According to PET-OMAD-S (machine-learned potential), Be3CdTe4 (space group P-43m) has a unit cell volume of 199.7 Å³ and a number of atoms in the cell of 8.
At the r2SCAN+rVV10 level, La$_{8}$GaBi$_{5}$ (space group I$\bar{4}$) shows a unit cell volume of 938.6 Å³ and a number of atoms in the cell of 28.
At the DFT (PBE) level, HfZrGe$_{2}$O$_{8}$ (space group I$\bar{4}$m2) shows a unit cell volume of 287.9 Å³ and a number of atoms in the cell of 24.
At the SevenNet-l3i5 (machine-learned potential) level, Ba$_{4}$Zr$_{2}$SnPbO$_{12}$ (space group I4/mmm) shows a unit cell volume of 618.1 Å³, a number of formula units Z of 2 and a volume per atom of 15.45 Å³.